Computed values

rhombohedral BiSc3O6 in No. 148 by r2SCAN meta-GGA -> conventional cell volume (hexagonal axes) 414.3 Å³, number of formula units Z 3
orthorhombic PbLu2O4 in No. 63 by r2SCAN+rVV10 -> volume of the conventional unit cell (Z = 4) 400.5 Å³, volume per atom 14.30 Å³